compound	symmetry	theory	volume [Å³ per atom]
CaYRh4Sn2	P-6m2	DFT (r2SCAN)	19.7